First-principles data

K2ZnSbCl (space group P63/mmc) was studied in a calculation of effective masses (r2SCAN on HSE06's structure, without spin-orbit coupling), where its mean m* of the heavier charge carrier (r²SCAN) equals 0.41 m_0.

monoclinic ordered AlGe0.5Si0.5S (space group No. 11) was studied in a calculation of effective masses (r2SCAN on HSE06's structure, without spin-orbit coupling), where its mean m* of the heavier charge carrier (r²SCAN) equals 0.69 m_0.